DFT results

orthorhombic MnMgB14 (Imma) by r²SCAN => Néel transition temperature 190 K, mean-field ordering temperature 713 K, Weiss constant θ -1120 K, bandwidth of spin-wave excitations 81 meV, max. magnon speed 39 km s⁻¹, lowest magnon propagation speed 9.0 km s⁻¹
cubic TaNiLaSrO6 (F-43m) by r2SCAN+U => Néel transition temperature 34 K, mean-field ordering temperature 47 K, Weiss constant θ -49 K, bandwidth of spin-wave excitations 12 meV, max. magnon speed 8.6 km s⁻¹
monoclinic MnCuLa2O6 (C2/m) by r2SCAN+U => Néel transition temperature 89 K, mean-field ordering temperature 164 K, Weiss constant θ 76 K, bandwidth of spin-wave excitations 132 meV, max. magnon speed 3.6 km s⁻¹, lowest magnon propagation speed 2.8 km s⁻¹
monoclinic FeMgGe2O6 (C2/c) by r2SCAN+U => Néel transition temperature 22 K, mean-field ordering temperature 43 K, Weiss constant θ 27 K, bandwidth of spin-wave excitations 9.9 meV, max. magnon speed 0.97 km s⁻¹, lowest magnon propagation speed 0.65 km s⁻¹